DFT results

[r2SCAN] MgIn2Se4 (magnesium indium selenide) (space group No. 121): unit cell volume (Z = 2) = 402.2 Å³